{"formula": "LaPt4Ga6(10-11)", "sg": "P-6m2", "xc": "r2SCAN+rVV10", "surface energy γ [J/m^2]": 1.42}
{"formula": "NiHfAs2(0 0 1)", "sg": "Pnma", "case": "19.4 Å film", "xc": "DFT-PBEsol", "surface energy γ [J/m^2]": 1.56}
{"formula": "μ-Nb6Fe7(10-11)", "sg": "R-3m", "xc": "DFT (r2SCAN)", "surface energy γ [J/m^2]": 2.66}
{"formula": "La3Zn2Al(1 1 0)", "sg": "P4/mmm", "case": "7.8 Å film", "xc": "r2SCAN+SOC", "surface energy γ [J/m^2]": 0.85}